With r2SCAN+rVV10 with HSE06 band edges, we obtain for Pnnm FeAs2(001) on P21/c Ba2Bi2O5(100) a valence-band offset (FeAs$_{2}$ minus Ba$_{2}$Bi$_{2}$O$_{5}$) of 1.45 eV and a conduction-band offset (FeAs$_{2}$ minus Ba$_{2}$Bi$_{2}$O$_{5}$) of 0.05 eV.
Calculations on Nb3Ni5Sb5 (C2) with DFT-r2SCAN yield an avg. Bader charge (Nb) of 1.23 e, an avg. Bader charge (Ni) of -0.58 e and an avg. Bader charge (Sb) of -0.15 e.
Calculations on C20H14O10Zn (P-1) with r2SCAN+rVV10 yield a bulk modulus of 22 GPa.
Calculations on AgF$_{4}$LiNi (Imma) with r2SCAN+U shifted to the HSE06 gap yield a long-wavelength index of refraction of 1.56, an ε$_{∞}$ of 2.43, an optical constant n at 589 nm of 1.57, a long-wavelength birefringence of 0.008, a birefringence at 589 nm of 0.009 and an Abbe's number of 52.
Calculations on Ba$_{2}$Si$_{2}$O$_{5}$(OH)$_{2}$·H$_{2}$O (Fdd2) with DFT-r2SCAN yield a number of 2p electrons per oxygen atom in filled states of 5.2 and a normalized first moment of the occupied O 2p projected density of states about the VBM of -2.18 eV.
With DFT-r2SCAN, we obtain for Al$_{6}$Ca$_{4}$Mg$_{31}$ (P321) a density of 1.91 g/cc, an energy above the lowest-energy combination of other phases of 35 meV atom⁻¹, a crystal binding energy relative to isolated atoms of 2.08 eV/atom and a DOS(E$_{F}$) of 0.41 per eV per atom.
Calculations on C$_{17}$H$_{11}$NO (Pc) with r2SCAN+rVV10 yield a b-axis electron effective mass of 3.5 m0, an electron effective mass along [100] of 13 m0 and a m$_{e}$* along c of 48 m0.
Calculations on SiTiZr (I4/mmm) with DFT-r2SCAN yield a bulk modulus of 134 GPa.
With r2SCAN + SOC, we obtain for p-type transport in perovskite H$_{3}$LiNi (remark: The undoped crystal's own electrons and holes change the coefficient by 10 μV/K or more up to 10²¹ per cm³ at 300 K, up to 10²¹ at 600 K and up to 10²¹ at 900 K, and the second set's often at heavier doping and lower temperature too. Those values, of which some even have their sign reversed, hang on the overlap, and on giving electrons and holes the same relaxation time. r2SCAN can close a real gap. HSE06 gives these bands no gap) a Seebeck coefficient at room temperature and a carrier concentration of 1e+18 cm⁻³ of -1 uV/K, a Seebeck coefficient at room temperature and a carrier concentration of 1e+19 cm⁻³ of -1 uV/K, a Seebeck coefficient at room temperature and a carrier concentration of 1e+20 cm⁻³ of -1 uV/K and a Seebeck coefficient at room temperature and a carrier concentration of 1e+21 cm⁻³ of -3 uV/K.
With SevenNet-l3i5 (machine-learned potential), we obtain for AgLaSeTe (R$\bar{3}$m) a heat of formation of -1.22 eV/atom.
With SevenNet-0 (machine-learned potential), we obtain for CaMgSc$_{2}$Zn$_{4}$ (R$\bar{3}$m) a lowest optical phonon frequency at Γ (imaginary shown as negative) of 67.91 cm⁻¹.
Calculations on the point defect V$_{\mathrm{Mg}}$ in tetragonal dimagnesium titanate (crystallographic site 4a located at 0, 0.25, 0) with r2SCAN with HSE06 band edges yield an emission linewidth at room temperature for electron capture by the -1 charge state of 0.78 eV.